We ran WC on B2 CoAl in Pm-3m and found that its volume of the conventional unit cell is 22.72 Å³, its number of atoms in the cell is 2 and its volume per atom is 11.36 Å³.
We ran PET-OMat-S (machine-learned potential) on Cu3Au-type Ni3In and found that its cell volume (Z = 1) is 51.99 Å³.
We ran PET-MAD-S 1.6 (machine-learned potential) on trigonal FrK2F3 in P-3m1 and found that its volume of the conventional unit cell (6 atoms) is 134.5 Å³.
When orthorhombic SrTcO3 in Pnma is calculated with r2SCAN, the unit cell volume is 247.4 Å³ and the number of atoms in the cell is 20.
When orthorhombic Rb2PdSe2 in Immm is calculated with SevenNet-l3i5 (machine-learned potential), the unit cell volume is 307.0 Å³ and the number of atoms in the cell is 10.
When Pd4Au3Ag2Sn3 in P-3m1 is calculated with MACE-MPA-0 (machine-learned potential), the cell volume (Z = 1) is 218.0 Å³.
When Ru2As3P in Pm is calculated with r2SCAN, the unit cell volume is 97.71 Å³, the number of atoms in the cell is 6 and the volume per atom is 16.29 Å³.
We ran PBEsol on tetragonal Ti3ReNi2 in P4/mmm and found that its unit cell volume (6 atoms) is 82.21 Å³.